Simulation summary

With PET-OMAD-S (machine-learned potential), we obtain for 4H-Ge a volume of the unit cell of 182.3 Å³ and a number of atoms in the cell of 8.
Calculations on Bi3Sc9C2N (space group P-3m1) with HSEsol yield a volume of the unit cell of 271.1 Å³ and a number of atoms in the cell of 15.
Calculations on NaH (space group Fm-3m) with r2SCAN yield a volume of the unit cell of 110.2 Å³, a number of formula units Z of 4 and a volume per atom of 13.77 Å³.
Calculations on the yttrium iridium oxide YIrO4 (space group Pc) with r2SCAN yield a volume of the unit cell of 149.0 Å³, a number of atoms in the cell of 12 and a volume per atom of 12.42 Å³.
Calculations on hexagonal Rb2GeF6 (space group P63mc) with r2SCAN yield a volume of the unit cell of 293.0 Å³ and a number of atoms in the cell of 18.
With HSE06, we obtain for the scandium copper manganese germanide ScCuMnGe2 (space group I-4m2) (remark: doubtful) a volume of the unit cell (Z = 2) of 168.0 Å³.
Calculations on the yttrium silver titanium sulfide YAgTiS4 (space group Imma) with PBEsol yield a volume of the unit cell of 594.0 Å³, a number of formula units Z of 4 and a volume per atom of 21.21 Å³.
Calculations on the Ca-Ag compound Ca2Ag3 (space group Immm) with r2SCAN+rVV10 yield a volume of the unit cell of 237.7 Å³, a number of atoms in the cell of 10 and a volume per atom of 23.77 Å³.
Calculations on BiTlPo2 (space group R-3m) with r2SCAN+rVV10 yield a volume of the unit cell (hexagonal axes, 12 atoms) of 439.1 Å³.
With r2SCAN, we obtain for the cobalt silicide Co8Si (space group I4/mmm) a volume of the unit cell of 195.1 Å³ and a number of formula units Z of 2.
With PBEsol, we obtain for the Pt-Cu-Ag compound PtCuAg2 (space group P4mm) a volume of the unit cell (4 atoms) of 59.45 Å³.
With PET-OMAD-S (machine-learned potential), we obtain for the potassium lithium telluride KLiTe (space group Pnma) a volume of the unit cell of 336.7 Å³ and a number of formula units Z of 4.
Calculations on gamma-In4Cu9 with PBEsol yield a volume of the unit cell (Z = 4) of 740.4 Å³.
Calculations on the Sc-Ag-Al-Ga compound Sc4Ag4AlGa3 (space group Imm2) with r2SCAN+rVV10 yield a volume of the unit cell of 438.1 Å³ and a number of formula units Z of 2.
Calculations on Sc2Mn (space group I4/mcm) with PBE yield a volume of the unit cell (12 atoms) of 238.6 Å³.
With r2SCAN, we obtain for the tungsten cobalt boride W15CoB16 (space group C2) a volume of the unit cell (64 atoms) of 654.7 Å³.